Computed values

PBEsol run on NbZrO4 [P4/mmm] finished: unit cell volume (6 atoms) = 62.74 Å³
PET-OMAD-S+D3(BJ) (machine-learned potential) run on TlBiSe3 [R3m, no. 160] finished: unit cell volume (hexagonal axes, Z = 3) = 379.3 Å³
HSE06 run on Sr2Cd3ZnGa4 [P-4m2] finished: unit cell volume = 234.4 Å³, number of formula units Z = 1
PBEsol run on chalcopyrite ZnGeAs2 [I-42d, no. 122] finished: unit cell volume (Z = 4) = 358.4 Å³, volume per atom = 22.40 Å³
RPBE run on MoTiNb [I4mm, no. 107] finished: unit cell volume (6 atoms) = 103.4 Å³
PBEsol run on GaY3O6 [R3, no. 146] finished: unit cell volume (hexagonal axes, Z = 3) = 388.0 Å³
HSE06+D3 run on MoS2 [P6_3/mmc, no. 194] finished: unit cell volume = 100.4 Å³, number of atoms in the cell = 6
PBEsol run on Al2GaAsP2 [I-4m2] finished: unit cell volume (Z = 2) = 253.4 Å³, volume per atom = 21.12 Å³
PBEsol run on PdBaP [I4_1md, no. 109] finished: unit cell volume (12 atoms) = 277.0 Å³
SevenNet-0 (machine-learned potential) run on Zn3CdMg2O6 [R3, no. 146] finished: unit cell volume (hexagonal axes, Z = 3) = 469.0 Å³
PBEsol run on Cd4S3Te [Cm, no. 8] finished: unit cell volume = 429.7 Å³, number of formula units Z = 2
r2SCAN run on L12 Ni3Ge finished: unit cell volume (4 atoms) = 44.15 Å³